orthorhombic Ba₂SrCa (space group Immm, orthorhombic)
functional: r²SCAN
atomisation energy per atom: 1.98 eV/atom
density ρ: 2.89 g/cm³

Ba3Pd6Al2 (space group Im-3m)
functional: r²SCAN
atomisation energy per atom: 4.06 eV/atom
density ρ: 7.40 g/cm³

B1 CdS
functional: AFQMC
atomisation energy per atom: 2.783 eV/atom
measured: CdS (phase not stated): cohesive energy 132 kcal/mol (four-coordinate structure)